{"formula": "Mg6Pd5Pt", "sg": "Cmmm", "xc": "DFT (r2SCAN)", "L*": 84, "a* coordinate in CIELAB color space": 0.00, "b*": 9, "CIELAB chroma": 9}
{"formula": "W₂V₂Nb₃", "sg": "C2/m", "xc": "DFT (r2SCAN)", "L*": 80, "a* coordinate in CIELAB color space": 1, "b*": 1, "CIELAB chroma": 2}
{"formula": "Bi₂ZnSr₂", "sg": "Ibam", "xc": "r2SCAN+rVV10", "L*": 72, "a* coordinate in CIELAB color space": 1, "b*": -3, "CIELAB chroma": 3}
{"formula": "TiPd4Au4", "sg": "I4/mmm", "xc": "DFT (r2SCAN)", "L*": 84, "a* coordinate in CIELAB color space": 4, "b*": -2, "CIELAB chroma": 5}
{"formula": "Ag₄Cu₅", "sg": "I4/mmm", "xc": "DFT (r2SCAN)", "L*": 90, "a* coordinate in CIELAB color space": 2, "b*": 7, "CIELAB chroma": 8}
{"formula": "Ta2WRu", "sg": "Fm-3m", "xc": "DFT (r2SCAN)", "L*": 84, "a* coordinate in CIELAB color space": 0.00, "b*": 6, "CIELAB chroma": 6}
{"formula": "GaPd₄Sc", "sg": "C2/m", "xc": "DFT (r2SCAN)", "L*": 77, "a* coordinate in CIELAB color space": 0.00, "b*": 4, "CIELAB chroma": 4}
{"formula": "BiPd₃", "sg": "P6₃/mmc", "xc": "DFT (r2SCAN)", "L*": 82, "a* coordinate in CIELAB color space": 2, "b*": 2, "CIELAB chroma": 3}
{"formula": "Ag₂Mg₅Sr", "sg": "Immm", "xc": "DFT (r2SCAN)", "L*": 90, "a* coordinate in CIELAB color space": 0.00, "b*": 2, "CIELAB chroma": 2}
{"formula": "Cu₂YSi₂", "sg": "P4/nmm", "xc": "DFT (r2SCAN)", "L*": 76, "a* coordinate in CIELAB color space": 0.00, "b*": -3, "CIELAB chroma": 3}
{"formula": "Ni₂Zr₂Si₃", "sg": "Cmcm", "xc": "DFT (r2SCAN)", "L*": 77, "a* coordinate in CIELAB color space": 0.00, "b*": 5, "CIELAB chroma": 5}
{"formula": "CaY2Zn2", "sg": "Cmcm", "xc": "DFT (r2SCAN)", "L*": 76, "a* coordinate in CIELAB color space": 2, "b*": -2, "CIELAB chroma": 3}
{"formula": "AlCuMg", "sg": "Amm2", "xc": "DFT (r2SCAN)", "L*": 89, "a* coordinate in CIELAB color space": 0.00, "b*": 1, "CIELAB chroma": 1}
{"formula": "ZnCuLa", "sg": "P-6m2", "xc": "DFT (r2SCAN)", "L*": 85, "a* coordinate in CIELAB color space": -2, "b*": 16, "CIELAB chroma": 16}
{"formula": "AuIrCa₄", "sg": "C2/c", "xc": "DFT (r2SCAN)", "L*": 79, "a* coordinate in CIELAB color space": -2, "b*": 9, "CIELAB chroma": 9}
{"formula": "TaTi₃N", "sg": "C2/m", "xc": "DFT (r2SCAN)", "L*": 78, "a* coordinate in CIELAB color space": 1, "b*": 4, "CIELAB chroma": 5}